Computed values

compound	space group	theory	remark	result
Mn3Ge	P6_3/mmc	AM05	-	net magnetic moment 4.34 μB per formula unit
Sr4Zn2SiSb3	Cm	DFT (PBEsol)	-	net moment 0.00 μB/formula unit
CoPdNi	P3m1	DFT (PBEsol)	another spin order may be lower	total magnetic moment 2.76 μB/formula unit
Ti4Co7Si4	P4_2/nmc	r2SCAN meta-GGA	-	magnetic moment 5.00 μB per formula unit
monoclinic cobalt diantimonide	P2_1/c	r2SCAN meta-GGA	-	magnetic moment per formula unit 0.00 μB
NaHgF4	I-4m2	HSE06 hybrid DFT	-	magnetic moment 0.00 μB/formula unit
CuGaW2O8	P2/c	HSE06 hybrid DFT	-	magnetic moment per formula unit 0.00 μB
Cs2CuGaCl6	Fm-3m	r²SCAN+rVV10	-	magnetic moment 0.00 μB/formula unit
FeMn5Pt4	Amm2	DFT (PBEsol)	doubtful; another spin order may be lower	magnetic moment 11.54 μB/formula unit
Ta2Co2GaSb	P-4m2	r²SCAN+rVV10	-	total magnetic moment 0.00 μB/formula unit
1T-chromium ditelluride	-	r²SCAN+rVV10	the magnetic order is undecided	net magnetic moment 2.56 μB per formula unit
Co2CuAl3	P-3m1	r2SCAN meta-GGA	the magnetic order is undecided	magnetic moment per formula unit 0.00 μB
La6Ti3S14	P3	r2SCAN meta-GGA	-	magnetic moment 0.00 μB/formula unit
Co3Fe	P6_3/mmc	PBEsol+SOC	-	magnetic moment 7.11 μB per formula unit
V2Ni21B6	Fm-3m	r2SCAN meta-GGA	the magnetic order is undecided	magnetic moment per formula unit 0.70 μB
MgAl2GeN4	I-42m	r2SCAN meta-GGA	-	net moment 0.00 μB/formula unit
MgHg4Se5	I-4m2	r²SCAN+rVV10	-	magnetic moment per formula unit 0.00 μB
TiTa3Co8	P-4m2	r2SCAN meta-GGA	doubtful; another spin order may be lower	net magnetisation 10.93 μB per formula unit
NiMn	P4/mmm	DFT (PBE)	-	total spin moment 0.00 μB per formula unit
CoPd9Tl2As2	Cmm2	r2SCAN meta-GGA	-	net moment per formula unit 0.00 μB
Sr2UCoO6	Fm-3m	HSE06 hybrid DFT	another spin order may be lower	magnetic moment 3.0 μB/formula unit
Hf2Al4C5	R-3m	DFT (PBEsol)	-	total magnetic moment per formula unit 0.00 μB
Sc3TaN4	Cmmm	r2SCAN meta-GGA	-	magnetic moment 0.00 μB per formula unit
Zn3O2Se	P4_2/mnm	r²SCAN+rVV10	-	net magnetic moment per f.u. 0.00 Bohr magnetons